Compound & Space group & Case & Method & Wave-like tunneling fraction of κ_L at room temperature from the HSE06 Boltzmann transport equation with one element's atomic mass altered [%] & Relative contribution of four-phonon processes to the scattering of heat-carrying modes at room temperature, from the HSE06 Boltzmann transport equation with the atomic mass of one element modified [%] & Phonon mean free path at 50% cumulative lattice thermal conductivity at room temperature (BTE, HSE06, one element's mass changed) [nm] & κ_L along a at room temperature (HSE06 BTE, one element's mass changed) [W/(m K)] & BTE-calculated LTC along the b axis at room temperature using the HSE06 hybrid functional with one element assigned a different mass [W/(m K)] & κ_ph parallel to c at room temperature from the Peierls–Boltzmann equation at the HSE06 level, with one element assigned a different mass [W/(m K)] \\
\hline
LuCu3In2O6 & C2/m & temperature: 300, grain: 50, mass of: Lu, mass: 114.8 & Boltzmann equation in the hybrid HSE06, with Lu's mass set to 114.8 & 1.00 & 12.0 & 247.7 & 19.98 & 19.12 & 36.17 \\